With r2SCAN, we obtain for Ca3RuGa3 (space group C2/m) a resistivity–mean free path product along the worst axis of 88.8 ×10⁻¹⁶ Ω m².
With r2SCAN, we obtain for Hf3VIn2C2 (space group P3m1) a resistivity–mean free path product along the worst axis of 108 ×10⁻¹⁶ Ω m².
Calculations on CaIrPtGa2 (space group P4/nmm) with r2SCAN yield a resistivity–mean free path product along the worst axis of 29.7 ×10⁻¹⁶ Ω m².
Calculations on BaZn2AlSi (space group I4mm) with r2SCAN yield a resistivity–mean free path product along the worst axis of 25.4 ×10⁻¹⁶ Ω m².
With r2SCAN, we obtain for MgTa2Pd9 (space group I4/mmm) a resistivity–mean free path product along the worst axis of 39.5 ×10⁻¹⁶ Ω m².
With r2SCAN, we obtain for Y6Ru2Ag (space group Immm) a resistivity–mean free path product along the worst axis of 52.7 ×10⁻¹⁶ Ω m².
Calculations on PdPtIn (space group C2/m) with r2SCAN yield a resistivity–mean free path product along the worst axis of 24.5 ×10⁻¹⁶ Ω m².
With r2SCAN, we obtain for CoPd2Al3 (space group P4/mmm) a resistivity–mean free path product along the worst axis of 30.5 ×10⁻¹⁶ Ω m².
Calculations on La2PdSn4 (space group Amm2) with r2SCAN yield a resistivity–mean free path product along the worst axis of 42.9 ×10⁻¹⁶ Ω m².
With r2SCAN, we obtain for SrMg2RhZn (space group P4/mmm) a resistivity–mean free path product along the worst axis of 18.6 ×10⁻¹⁶ Ω m².
With r2SCAN, we obtain for La4RhAg3 (space group P4/mmm) a resistivity–mean free path product along the worst axis of 16.5 ×10⁻¹⁶ Ω m².
With r2SCAN, we obtain for HfNbSnC (space group P6_3mc) a resistivity–mean free path product along the worst axis of 34.2 ×10⁻¹⁶ Ω m².
With r2SCAN, we obtain for MnNi5Te (space group P4/mmm) a resistivity–mean free path product along the worst axis of 18.5 ×10⁻¹⁶ Ω m² and a degree of transport spin polarisation of 68 %.
Calculations on Hf4TiN4 (space group I4/m) with r2SCAN yield a resistivity–mean free path product along the worst axis of 23.9 ×10⁻¹⁶ Ω m² and a degree of transport spin polarisation of -12 %.
With r2SCAN, we obtain for Ti6CrIr5 (space group Cmmm) a resistivity–mean free path product along the worst axis of 20.6 ×10⁻¹⁶ Ω m².
Calculations on Zr3NiPd3As4 (space group Pm) with r2SCAN yield a resistivity–mean free path product along the worst axis of 205 ×10⁻¹⁶ Ω m².